First-principles data

Compound	Space group	Theory	Remark	Result
rhombohedral HfFeNi4	R3m	HSE12s	doubtful: the cell isn't fully relaxed; another spin order may be lower	net moment per formula unit 6.64 μB
Nb2WVS8	Pmm2	rVV10	doubtful; another spin order may be lower	magnetic moment 1.84 μB per formula unit
luzonite Cu3AsS4	-	HSE06+D3	-	magnetic moment per formula unit 0.00 μB
monoclinic Sr(N3)Cl	P21/m	r²SCAN	-	magnetic moment 0.00 μB per formula unit
orthorhombic MnGaAlTe3Se	Pmn21	r2SCANh	-	magnetic moment per formula unit 0.00 μB
monoclinic Pb2UO5	P2/c	HSE06+D3	-	total magnetic moment 0.00 μB/formula unit
CsSmO2	R-3m	HSE	another spin order may be lower	net moment 5.0 μB/formula unit
hexagonal LiRh	P-6m2	r²SCAN	the magnetic order is undecided	total magnetic moment 0.00 μB/formula unit